First-principles data

Boltzmann equation in the hybrid HSE06, with O's mass set to 45 predicts that wurtzite CdO [P63mc] (temperature: 300, mass of: O, mass: 45.0) has a proportion of lattice thermal conductivity due to interband phonon tunnelling at 300 K (Boltzmann transport, HSE06, modified mass for one element) of 0.47 %, a four-phonon scattering fraction for heat-carrying phonons at 300 K (BTE, HSE06, one element's mass changed) of 14.2 %, a phonon mean free path at 50% cumulative lattice thermal conductivity at 300 K (BTE, HSE06, one element's mass changed) of 44.7 nm, a HSE06 phonon BTE thermal conductivity in the a direction at 300 K with a modified mass for one atomic species of 14.21 W m-1 K-1, a lattice thermal conductivity along the b axis at 300 K from the Boltzmann transport equation in HSE06 with the atomic mass of one element changed of 14.21 W m-1 K-1 and a lattice thermal conductivity along the c axis at 300 K (BTE, HSE06) with the atomic mass of one element altered of 16.52 W m-1 K-1.